DFT results

With r2SCAN meta-GGA, we obtain for MgCuIn (Pnma, no. 62) a maximum ρλ over the transport axes of 17.3 ×10⁻¹⁶ Ω m². Calculations on VRu2Ir6 (C2/m, no. 12) with r2SCAN meta-GGA yield a maximum ρλ over the transport axes of 8.65 ×10⁻¹⁶ Ω m². With r2SCAN meta-GGA, we obtain for Ag7In4Ga (C2/m) a maximum ρλ over the transport axes of 22.2 ×10⁻¹⁶ Ω m². Calculations on Sr3AgAl3 (C2/m, no. 12) with r2SCAN meta-GGA yield a maximum ρλ over the transport axes of 47.4 ×10⁻¹⁶ Ω m². Calculations on Y3Ga2Sn3 (Cmcm, no. 63) with r2SCAN meta-GGA yield a maximum ρλ over the transport axes of 28.5 ×10⁻¹⁶ Ω m². With r2SCAN meta-GGA, we obtain for Y2Cu4AgGa3 (P-4m2) a maximum ρλ over the transport axes of 22.3 ×10⁻¹⁶ Ω m². Calculations on Nb14MoSn (P4/mmm, no. 123) with r2SCAN meta-GGA yield a maximum ρλ over the transport axes of 8.37 ×10⁻¹⁶ Ω m². Calculations on BaCaPd2Ga2 (P-3m1, no. 164) with r2SCAN meta-GGA yield a maximum ρλ over the transport axes of 91.3 ×10⁻¹⁶ Ω m². With r2SCAN meta-GGA, we obtain for MgZnRhO4 (Imma, no. 74) a maximum ρλ over the transport axes of 482 ×10⁻¹⁶ Ω m². With r2SCAN meta-GGA, we obtain for Yb2SnGe2 (P4/mbm) a maximum ρλ over the transport axes of 24.4 ×10⁻¹⁶ Ω m². With r2SCAN meta-GGA, we obtain for hexagonal Laves phase HoMg2 a maximum ρλ over the transport axes of 18.1 ×10⁻¹⁶ Ω m². Calculations on Np2Rh2In (P4/mbm) with r2SCAN meta-GGA yield a maximum ρλ over the transport axes of 35.6 ×10⁻¹⁶ Ω m².